KLaS2 in R-3m was studied in r2SCAN+rVV10, where its isochoric molar heat capacity at 50 K equals 30.0 J/(mol K), its isochoric molar heat capacity at 100 K equals 65.6 J/(mol K), its isochoric molar heat capacity at 200 K equals 88.8 J/(mol K), its isochoric molar heat capacity at 298 K equals 94.4 J/(mol K), its isochoric molar heat capacity at 600 K equals 98.4 J/(mol K) and its isochoric molar heat capacity at 1000 K equals 99.2 J/(mol K).
Within PBEsol+DMFT, HfNbCS in P-6m2 is found to have an electronic specific heat coefficient C_el/T of 3.436 mJ/(mol K²).
Within r²SCAN, CrFeCoGe in Imm2 is found to have an energy above hull (E_hull) of 166 meV per atom, a cohesion energy of 4.14 eV atom⁻¹, a DOS at the Fermi level of 0.39 per eV per atom, an unenhanced Sommerfeld coefficient γ of 3.68 mJ/(mol K²) and a volumetric mass density of 8.43 g/cm³.
Within r2SCAN+rVV10, harmonic, In4SbTe3 in I4/mmm is found to have a r2SCAN first phonon gap ω_top/ω_bottom (no gap = 1) of 1, a r2SCAN-calculated energy of zero-point motion of 16.1 meV per atom and a r²SCAN-calculated S_vib at 298 K of 386.4 J/(mol K).
Within PBEsol+DMFT, NiAgIr6 in P4/mmm (same cell size and shape as PtAgIr6) is found to have an electronic specific heat coefficient C_el/T of 42.584 mJ/(mol K²).
Within r²SCAN, SrPd2Si2 in I4/mmm is found to have a density ρ at room temperature of 6.31 g/cm³, a static bulk modulus B_0 of 100 GPa, a bulk modulus (0 K) of 98 GPa, a bulk modulus (300 K) of 94 GPa, a Cp at room temperature of 121.0 J/(mol K) and a specific heat capacity at room temperature of 0.340 J/(g K).
Within r²SCAN, BaYZn2Ge2 in P63/mmc is found to have an energy above hull (E_hull) of 28 meV per atom, a cohesion energy of 3.47 eV atom⁻¹, a DOS at the Fermi level of 0.37 per eV per atom, an unenhanced Sommerfeld coefficient γ of 5.22 mJ/(mol K²) and a volumetric mass density of 5.88 g/cm³.
Within r²SCAN, YMg5Pt6 in P2/m is found to have an energy above hull (E_hull) of 47 meV per atom, a cohesion energy of 4.83 eV atom⁻¹, a DOS at the Fermi level of 0.24 per eV per atom, an unenhanced Sommerfeld coefficient γ of 6.8 mJ/(mol K²), a volumetric mass density of 11.59 g/cm³ and a formation energy per atom including spin-orbit coupling of -0.899 eV atom⁻¹.
Within PBEsol+DMFT, ScFeBC in P4/nmm is found to have an electronic specific heat coefficient C_el/T of 21.960 mJ/(mol K²).
Within r²SCAN, In2Se5 in I4/m is found to have a lowest optical-branch frequency at the BZ center (negative for an imaginary mode) of 52.40 1/cm, a mean linear expansion coefficient α at room temperature of 11.64 ppm/K, an α_⊥c(300 K) of 12.81 ppm/K, a linear thermal expansion coefficient parallel to the c axis at room temperature of 9.287 ppm/K, a mode-averaged Grüneisen parameter at room temperature of 0.520 and a molar heat capacity at constant pressure and 300 K of 168.98 J/(mol K).
Within r²SCAN, chalcopyrite copper aluminum ditelluride (CuAlTe2) is found to have a mode-averaged Grüneisen parameter at room temperature of 1.023, a molar heat capacity at constant pressure and 300 K of 94.32 J/(mol K) and an absolute entropy at 298.15 K of 149.56 J/(mol K).
TbNiZn11 in C2/m was studied in r2SCAN, harmonic, where its r²SCAN-calculated S_vib at 298 K equals 485 J/(mol K), its ω_max(Γ) (r2SCAN, no LO-TO splitting) equals 277 1/cm, its largest imaginary phonon frequency (r2SCAN, given as negative, 0 if none) equals 0 1/cm, its softest optical mode frequency at the Γ point (r2SCAN, negative for an unstable mode) equals 78 1/cm, its average phonon frequency (r2SCAN) equals 139 1/cm and its r2SCAN-calculated energy of zero-point motion equals 25.9 meV per atom.
Within r2SCAN+rVV10, W3MoSe8 in P-6m2 is found to have a S_vib at 50 K of 30 J/(mol K), a S_vib at 100 K of 107 J/(mol K), a S_vib at 200 K of 254 J/(mol K), a S_vib at 298 K of 360 J/(mol K), a S_vib at 600 K of 560 J/(mol K) and a S_vib at 1000 K of 712 J/(mol K).
Cs3Re2SF10 in I4/mmm was studied in r²SCAN, where its energy above hull (E_hull) equals 62 meV per atom, its cohesion energy equals 4.33 eV atom⁻¹, its DOS at the Fermi level equals 0.62 per eV per atom, its unenhanced Sommerfeld coefficient γ equals 23.4 mJ/(mol K²), its volumetric mass density equals 4.78 g/cm³ and its formation energy per atom including spin-orbit coupling equals -2.518 eV atom⁻¹.
Ir2NiSi6 in P-3m1 was studied in PBEsol+DMFT, where its electronic specific heat coefficient C_el/T equals 5.211 mJ/(mol K²).
Within PBEsol+DMFT, MgCo4Te2Se3 in P1 is found to have an electronic specific heat coefficient C_el/T of 47.27 mJ/(mol K²).
D023 ZrAl3 in I4/mmm was studied in r²SCAN, where its λ_ep equals 0.18, its share of the total EPC constant due to the three lowest-frequency phonon branches equals 16 %, its T_c equals 0.00 K, its T_c^aniso equals 0.00 K, its electronic specific heat coefficient γ including electron-phonon enhancement equals 2.6 mJ/(K² mol of formula units) and its N_↑(E_F) + N_↓(E_F) equals 0.24 per eV per atom. In the lab, it shows a Sommerfeld coefficient of 2.7 mJ/(mol K²) (tetragonal).
CaMnSnO4 in Imma was studied in r2SCAN+U, where its S_vib at 50 K equals 8.4 J/(mol K), its S_vib at 100 K equals 33.6 J/(mol K), its S_vib at 200 K equals 92.4 J/(mol K), its S_vib at 298 K equals 143.5 J/(mol K), its S_vib at 600 K equals 251.3 J/(mol K) and its S_vib at 1000 K equals 336.7 J/(mol K).
Within r2SCAN+U, ZnNiF5 in C2/c is found to have a S_vib at 50 K of 15.4 J/(mol K), a S_vib at 100 K of 49.0 J/(mol K), a S_vib at 200 K of 116.2 J/(mol K), a S_vib at 298 K of 170.1 J/(mol K), a S_vib at 600 K of 280.0 J/(mol K) and a S_vib at 1000 K of 366.1 J/(mol K).
Rb3CaAs2O6 in P-3m1 was studied in r²SCAN, where its energy above hull (E_hull) equals 64 meV per atom, its cohesion energy equals 4.19 eV atom⁻¹, its DOS at the Fermi level equals 0.38 per eV per atom, its unenhanced Sommerfeld coefficient γ equals 10.8 mJ/(mol K²) and its volumetric mass density equals 3.90 g/cm³.
Sc4Zr2S9 in P-3c1 was studied in r²SCAN, where its energy above hull (E_hull) equals 69 meV per atom, its cohesion energy equals 5.62 eV atom⁻¹, its DOS at the Fermi level equals 0.26 per eV per atom, its unenhanced Sommerfeld coefficient γ equals 9.3 mJ/(mol K²) and its volumetric mass density equals 3.39 g/cm³.
RhSi2 in Fm-3m was studied in r²SCAN, where its mean linear expansion coefficient α at room temperature equals 7.947 ppm/K, its mode-averaged Grüneisen parameter at room temperature equals 1.666, its molar heat capacity at constant pressure and 300 K equals 67.68 J/(mol K) and its absolute entropy at 298.15 K equals 78.06 J/(mol K).
BaSr2In2Sb4 in C2/m was studied in r2SCAN+rVV10, where its energy above hull (E_hull) equals 61 meV per atom, its cohesion energy equals 3.37 eV atom⁻¹, its DOS at the Fermi level equals 0.08 per eV per atom, its unenhanced Sommerfeld coefficient γ equals 1.80 mJ/(mol K²), its volumetric mass density equals 5.55 g/cm³ and its formation energy per atom including spin-orbit coupling equals -0.857 eV atom⁻¹.
Within r²SCAN, YNiP in P63/mmc is found to have an energy above hull (E_hull) of 0.0 meV per atom, a cohesion energy of 5.39 eV atom⁻¹, a DOS at the Fermi level of 0.53 per eV per atom, an unenhanced Sommerfeld coefficient γ of 3.72 mJ/(mol K²) and a volumetric mass density of 5.88 g/cm³.
Within PBEsol+DMFT, TiAl2 in P6422 is found to have an electronic specific heat coefficient C_el/T of 10.521 mJ/(mol K²).
VRhIr2 in Cmcm was studied in r²SCAN, where its energy above hull (E_hull) equals 0.0 meV per atom, its cohesion energy equals 6.61 eV atom⁻¹, its DOS at the Fermi level equals 0.40 per eV per atom, its unenhanced Sommerfeld coefficient γ equals 3.80 mJ/(mol K²), its volumetric mass density equals 16.37 g/cm³ and its formation energy per atom including spin-orbit coupling equals -0.518 eV atom⁻¹.
Within r²SCAN, AlHf4N3 in P63/mmc is found to have an energy above hull (E_hull) of 21 meV per atom, a cohesion energy of 6.97 eV atom⁻¹, a DOS at the Fermi level of 0.23 per eV per atom, an unenhanced Sommerfeld coefficient γ of 4.32 mJ/(mol K²), a volumetric mass density of 11.94 g/cm³ and a formation energy per atom including spin-orbit coupling of -1.539 eV atom⁻¹.
Within r²SCAN, Fe2Co2Al7 in C2/m is found to have an energy above hull (E_hull) of 53 meV per atom, a cohesion energy of 4.29 eV atom⁻¹, a DOS at the Fermi level of 0.20 per eV per atom, an unenhanced Sommerfeld coefficient γ of 5.3 mJ/(mol K²) and a volumetric mass density of 4.77 g/cm³.
Within PBEsol+DMFT, Mn3Al5 in P4/mmm is found to have an electronic specific heat coefficient C_el/T of 78.096 mJ/(mol K²).
Within r2SCAN+rVV10, KAg2Br4 in C2/c is found to have an energy above hull (E_hull) of 68 meV per atom, a cohesion energy of 2.66 eV atom⁻¹, a DOS at the Fermi level of 0.68 per eV per atom, an unenhanced Sommerfeld coefficient γ of 11.20 mJ/(mol K²) and a volumetric mass density of 4.63 g/cm³.
MgMn4S6 in P-1 was studied in r²SCAN, where its energy above hull (E_hull) equals 71 meV per atom, its cohesion energy equals 4.00 eV atom⁻¹, its DOS at the Fermi level equals 0.12 per eV per atom, its unenhanced Sommerfeld coefficient γ equals 3.1 mJ/(mol K²) and its volumetric mass density equals 3.67 g/cm³.
LiMgCuGa in F-43m was studied in r2SCAN, harmonic, at constant volume, where its r²SCAN-calculated harmonic lattice heat capacity C_v at 298 K equals 89.6 J/(mol K).